Computed values

Calculations on amorphous La58Si42 oxide with r²SCAN+rVV10 (remark: a learned potential made the glass) yield a vibrational entropy at 300 K of 2.53 k_B per atom and a zero-point energy per atom of 74.2 meV atom⁻¹.